Task: estimate the DFT (PBE) result for Hf2ZrC3 (P-3m1).
Answer: unit-cell volume 76.52 Å³ and number of atoms in the cell 6

Q: What does r2SCAN meta-GGA give for TiWCP (R3m, rhombohedral)?
A: The unit-cell volume (hexagonal axes, 12 atoms) is 152.8 Å³ and the volume per atom is 12.73 Å³.

Task: estimate the r²SCAN+U result for Li4Cr3F12 (C2, monoclinic).
Answer: unit-cell volume 388.4 Å³ and number of formula units Z 2

Task: estimate the PET-MAD-S 1.6 (machine-learned potential) result for SrMg2As2 (P-3m1, trigonal).
Answer: unit-cell volume (5 atoms) 125.3 Å³

Q: What does DFT (PBE) give for W2CrO9 (Cmmm)?
A: The unit-cell volume is 350.5 Å³, the number of atoms in the cell is 24 and the volume per atom is 14.60 Å³.

Q: What does DFT (PBEsol) give for WZn (P21/m, monoclinic)?
A: The unit-cell volume is 58.51 Å³, the number of formula units Z is 2 and the volume per atom is 14.63 Å³.

Q: What does r2SCAN meta-GGA give for Mg3Au (Pm-3m, cubic)?
A: The unit-cell volume is 311.7 Å³, the number of formula units Z is 4 and the volume per atom is 19.48 Å³.

Task: estimate the r²SCAN+U result for MoF3 (molybdenum(III) fluoride) (Pm-3m, cubic).
Answer: unit-cell volume (Z = 1) 69.44 Å³

Q: What does r2SCAN meta-GGA give for Li2CuVS4 (P222, orthorhombic)?
A: The unit-cell volume is 369.9 Å³ and the number of formula units Z is 2.

Q: What does DFT (PBEsol) give for TaPO (P21/c, monoclinic)?
A: The unit-cell volume is 167.2 Å³ and the number of atoms in the cell is 12.

Task: estimate the DFT (PBE) result for cubic BaZrO3 (Pm-3m).
Answer: unit-cell volume (Z = 1) 75.75 Å³

Q: What does DFT (PBE) give for HfNbGeO6 (Imm2)?
A: The unit-cell volume (18 atoms) is 189.4 Å³ and the volume per atom is 10.52 Å³.